Calculated properties

| compound | symmetry | functional | result |
|---|---|---|---|
| La2Cr2C3 | C2/m | r²SCAN | unit cell volume 209.0 Å³; number of formula units Z 2 |
| Cd4ZnTe5 | R3m | HSE06 | unit-cell volume (hexagonal axes) 1022 Å³; number of atoms in the cell 30; volume per atom 34.06 Å³ |
| Sr2ZrTiO6 | P4/mmm | rigid-ion Morse (force field) | cell volume V 132.1 Å³; number of formula units Z 1 |
| Y3MgSn2 | Pnma | r²SCAN | conventional cell volume 655.0 Å³; number of atoms in the cell 24; volume per atom 27.29 Å³ |
| LuS2 | C2/m | r²SCAN | volume of the unit cell 259.3 Å³; number of atoms in the cell 12 |
| PtCu2 | P-3m1 | MACE-MPA-0 (machine-learned potential) | unit cell volume 40.53 Å³; number of formula units Z 1; volume per atom 13.51 Å³ |
| hcp Au | P63/mmc | LDA | volume of the unit cell 33.74 Å³; number of atoms in the cell 2; volume per atom 16.87 Å³ |
| Mg2PN3 | Cmc21 | r2SCANh | volume of the conventional unit cell (24 atoms) 256.9 Å³ |
| HfAg2 | P4/nmm | HSE06 | unit cell volume 116.0 Å³; number of atoms in the cell 6 |
| La2VAsO8 | I-4m2 | PET-MAD-S 1.6 (machine-learned potential) | unit cell volume 361.8 Å³; number of atoms in the cell 24 |
| BaGe2 | P-3m1 | r²SCAN | cell volume (3 atoms) 83.73 Å³ |
| RaSiAs2 | I-42d | r2SCAN+rVV10 | volume of the conventional unit cell 447.0 Å³; number of atoms in the cell 16 |
| Zn2STe | P3m1 | PBEsol | unit cell volume 93.84 Å³; number of formula units Z 1 |
| Fe4SnSe3S2 | Cmcm | r2SCAN+rVV10 | cell volume V (Z = 8) 1688 Å³ |
| ZrMoO5 | Pm | PBE | unit cell volume (7 atoms) 98.35 Å³ |
| half-Heusler TiPtSn | F-43m | r²SCAN | unit-cell volume 237.0 Å³; number of atoms in the cell 12 |